Calculated properties

UAsSe [P4/nmm, tetragonal] by r2SCAN -> reflectance (450 nm) 32 %, reflectance (550 nm) 30 %, reflectance (633 nm) 43 %, reflectance (650 nm) 46 %
ScTaB3 [Cmcm, orthorhombic] by r2SCAN -> reflectance (450 nm) 46 %, reflectance (550 nm) 44 %, reflectance (633 nm) 44 %, reflectance (650 nm) 43 %
SrCu3In3 [Pmmn, orthorhombic] by r2SCAN -> reflectance (450 nm) 60 %, reflectance (550 nm) 55 %, reflectance (633 nm) 69 %, reflectance (650 nm) 71 %
TaPdAl2 [P4/mmm, tetragonal] by r2SCAN -> reflectance (450 nm) 53 %, reflectance (550 nm) 52 %, reflectance (633 nm) 53 %, reflectance (650 nm) 53 %
MnCoSb [P4/nmm] by r2SCAN -> reflectance (450 nm) 43 %, reflectance (550 nm) 42 %, reflectance (633 nm) 47 %, reflectance (650 nm) 46 %
Nb2Ni2In [P4/mbm] by r2SCAN -> reflectance (450 nm) 59 %, reflectance (550 nm) 57 %, reflectance (633 nm) 57 %, reflectance (650 nm) 57 %
La4PTe3 [Cmmm, orthorhombic] by r2SCAN+rVV10 -> reflectance (450 nm) 23 %, reflectance (550 nm) 20 %, reflectance (633 nm) 13 %, reflectance (650 nm) 12 %
Sc5NiZn4 [P4/mmm, tetragonal] by r2SCAN -> reflectance (450 nm) 44 %, reflectance (550 nm) 44 %, reflectance (633 nm) 45 %, reflectance (650 nm) 46 %
PtCuZnAl [F-43m, cubic] by r2SCAN -> reflectance (450 nm) 36 %, reflectance (550 nm) 63 %, reflectance (633 nm) 89 %, reflectance (650 nm) 90 %
HfZrFe2 [P4/mmm, tetragonal] by r2SCAN -> reflectance (450 nm) 50 %, reflectance (550 nm) 51 %, reflectance (633 nm) 54 %, reflectance (650 nm) 54 %
Au3Sn4As [Cmmm, orthorhombic] by r2SCAN -> reflectance (450 nm) 82 %, reflectance (550 nm) 82 %, reflectance (633 nm) 83 %, reflectance (650 nm) 83 %
SrPdAg4 [P-6m2] by r2SCAN -> reflectance (450 nm) 44 %, reflectance (550 nm) 58 %, reflectance (633 nm) 75 %, reflectance (650 nm) 76 %
Nb6MoRh [I4/mmm, tetragonal] by r2SCAN -> reflectance (450 nm) 58 %, reflectance (550 nm) 62 %, reflectance (633 nm) 65 %, reflectance (650 nm) 66 %
YMgRh4Al2 [P4/mmm] by r2SCAN -> reflectance (450 nm) 41 %, reflectance (550 nm) 56 %, reflectance (633 nm) 57 %, reflectance (650 nm) 57 %